First-principles data

Pd5AlGe (palladium aluminum germanide) in P4/mmm, (001)-oriented surface, top layer a half-occupied layer of Ge, then 2 Pd / r2SCAN / work function: 4.73 eV
InSb0.756P0.244 in F-43m, random solid solution / r²SCAN+rVV10 / mean nearest neighbour distances (In–P): 2.60 Å / mean nearest neighbour distances (In–Sb): 2.81 Å
Na4PbO4 in P-1 / HSE06 / calculated least direct gap: 2.82 eV
LaFeNiAs2 in I-4m2 / r2SCAN (remark: metallic, and in good metals electrons carry most of the heat) / bulk over shear modulus: 2.36 / longitudinal sound speed: 4.48 km/s / transverse sound speed: 2.33 km/s / mean sound speed: 2.61 km/s / Debye temperature: 295 K / minimum lattice thermal conductivity: 0.74 W/(m K)